Calculations on monoclinic FeNiPd4 (C2/m) with r²SCAN (remark: metallic, and in good metals electrons carry most of the heat) yield a bulk modulus divided by modulus of rigidity of 2.67, a speed of sound (longitudinal) of 5.00 km/s, a shear wave velocity of 2.50 km/s, an average sound speed v_avg of 2.81 km/s, a Debye temperature θD of 347 K and a κL,min of 0.96 W/m·K.

Calculations on tetragonal CaPd4Ge2 (P4_2/mnm) with r²SCAN (remark: metallic, and in good metals electrons carry most of the heat) yield a bulk modulus divided by modulus of rigidity of 3.31, a speed of sound (longitudinal) of 4.64 km/s, a shear wave velocity of 2.15 km/s, an average sound speed v_avg of 2.42 km/s, a Debye temperature θD of 280 K and a κL,min of 0.75 W/m·K.

With r²SCAN, we obtain for tetragonal Cu7Ag (I4/mmm) (remark: metallic, and in good metals electrons carry most of the heat) a bulk modulus divided by modulus of rigidity of 3.07, a speed of sound (longitudinal) of 4.82 km/s, a shear wave velocity of 2.30 km/s, an average sound speed v_avg of 2.58 km/s, a Debye temperature θD of 334 K and a κL,min of 0.99 W/m·K.

Calculations on CuAg3Zn12 (P4/mmm) with r²SCAN (remark: metallic, and in good metals electrons carry most of the heat) yield a bulk modulus divided by modulus of rigidity of 3.40, a speed of sound (longitudinal) of 4.09 km/s, a shear wave velocity of 1.88 km/s, an average sound speed v_avg of 2.12 km/s, a Debye temperature θD of 259 K and a κL,min of 0.74 W/m·K.

Calculations on monoclinic Ag2CuP2O7 (C2/c) with r²SCAN yield a bulk modulus divided by modulus of rigidity of 4.35, a speed of sound (longitudinal) of 3.98 km/s, a shear wave velocity of 1.67 km/s, an average sound speed v_avg of 1.89 km/s, a Debye temperature θD of 237 K and a κL,min of 0.72 W/m·K.

Calculations on tetragonal Cs2YbBr2F2 (I4/mmm) with r2SCAN+rVV10 yield a bulk modulus divided by modulus of rigidity of 2.11, a speed of sound (longitudinal) of 2.88 km/s, a shear wave velocity of 1.55 km/s, an average sound speed v_avg of 1.73 km/s, a Debye temperature θD of 170 K and a κL,min of 0.36 W/m·K.

With r2SCAN+rVV10, we obtain for monoclinic Cu2Al2Te3S (C2) a bulk modulus divided by modulus of rigidity of 2.21, a speed of sound (longitudinal) of 4.55 km/s, a shear wave velocity of 2.41 km/s, an average sound speed v_avg of 2.70 km/s, a Debye temperature θD of 276 K and a κL,min of 0.62 W/m·K.

With r²SCAN, we obtain for CaNi4C (P6/mmm) (remark: metallic, and in good metals electrons carry most of the heat) a bulk modulus divided by modulus of rigidity of 2.41, a speed of sound (longitudinal) of 5.90 km/s, a shear wave velocity of 3.05 km/s, an average sound speed v_avg of 3.41 km/s, a Debye temperature θD of 444 K and a κL,min of 1.3 W/m·K.